With r2SCAN, we obtain for LiYPd₂P₂ [P3̄m1, no. 164] a D(EF) of 0.39 per eV per atom.